Crystal	Symmetry	Method	Resistivity times mean free path along worst axis [×10⁻¹⁶ Ω m²]
monoclinic Al3Cu2Sr2	C2/m	r2SCAN meta-GGA	26.0
Ca2RuIrGe2	Ibam	r2SCAN meta-GGA	42.6